DFT results

monoclinic Sr<sub>2</sub>Cu<sub>2</sub>ZrSe<sub>5</sub> (C2/m) was studied in r²SCAN, where its constant-volume heat capacity at 50 K equals 105 J/(mol K), its constant-volume heat capacity at 100 K equals 187 J/(mol K), its constant-volume heat capacity at 200 K equals 231 J/(mol K), its constant-volume heat capacity at 298 K equals 241 J/(mol K), its constant-volume heat capacity at 600 K equals 247 J/(mol K) and its constant-volume heat capacity at 1000 K equals 249 J/(mol K).
Ba2Ag2ThSe5 (C2/m) was studied in r2SCAN+rVV10, where its constant-volume heat capacity at 50 K equals 126 J/(mol K), its constant-volume heat capacity at 100 K equals 200 J/(mol K), its constant-volume heat capacity at 200 K equals 235 J/(mol K), its constant-volume heat capacity at 298 K equals 243 J/(mol K), its constant-volume heat capacity at 600 K equals 248 J/(mol K) and its constant-volume heat capacity at 1000 K equals 249 J/(mol K).
TiNiGe half-Heusler was studied in r²SCAN, where its constant-volume heat capacity at 50 K equals 9.0 J/(mol K), its constant-volume heat capacity at 100 K equals 34.5 J/(mol K), its constant-volume heat capacity at 200 K equals 60.0 J/(mol K), its constant-volume heat capacity at 298 K equals 67.5 J/(mol K), its constant-volume heat capacity at 600 K equals 72.9 J/(mol K) and its constant-volume heat capacity at 1000 K equals 74.1 J/(mol K).
LaSiO3F (P-62c) was studied in r²SCAN, where its constant-volume heat capacity at 50 K equals 18.0 J/(mol K), its constant-volume heat capacity at 100 K equals 48.0 J/(mol K), its constant-volume heat capacity at 200 K equals 87.6 J/(mol K), its constant-volume heat capacity at 298 K equals 108.0 J/(mol K), its constant-volume heat capacity at 600 K equals 134.4 J/(mol K) and its constant-volume heat capacity at 1000 K equals 143.4 J/(mol K).
triclinic CoV<sub>2</sub>O<sub>6</sub> was studied in r2SCAN+U, where its constant-volume heat capacity at 50 K equals 18.0 J/(mol K), its constant-volume heat capacity at 100 K equals 62.1 J/(mol K), its constant-volume heat capacity at 200 K equals 127.8 J/(mol K), its constant-volume heat capacity at 298 K equals 162.9 J/(mol K), its constant-volume heat capacity at 600 K equals 203.4 J/(mol K) and its constant-volume heat capacity at 1000 K equals 216.0 J/(mol K).
hexagonal EuCuSb (P6<sub>3</sub>/mmc) was studied in r²SCAN, where its constant-volume heat capacity at 50 K equals 37.8 J/(mol K), its constant-volume heat capacity at 100 K equals 60.3 J/(mol K), its constant-volume heat capacity at 200 K equals 70.5 J/(mol K), its constant-volume heat capacity at 298 K equals 72.9 J/(mol K), its constant-volume heat capacity at 600 K equals 74.4 J/(mol K) and its constant-volume heat capacity at 1000 K equals 74.7 J/(mol K).
Within r²SCAN, tetragonal BaPr<sub>2</sub>ZnO<sub>5</sub> (I4/mcm) is found to have a constant-volume heat capacity at 50 K of 44.1 J/(mol K), a constant-volume heat capacity at 100 K of 105.3 J/(mol K), a constant-volume heat capacity at 200 K of 167.4 J/(mol K), a constant-volume heat capacity at 298 K of 192.6 J/(mol K), a constant-volume heat capacity at 600 K of 215.1 J/(mol K) and a constant-volume heat capacity at 1000 K of 221.4 J/(mol K).
Within r²SCAN, orthorhombic Mg<sub>3</sub>Se<sub>2</sub>S (Immm) is found to have a constant-volume heat capacity at 50 K of 31.8 J/(mol K), a constant-volume heat capacity at 100 K of 87.0 J/(mol K), a constant-volume heat capacity at 200 K of 127.8 J/(mol K), a constant-volume heat capacity at 298 K of 139.2 J/(mol K), a constant-volume heat capacity at 600 K of 147.0 J/(mol K) and a constant-volume heat capacity at 1000 K of 148.8 J/(mol K).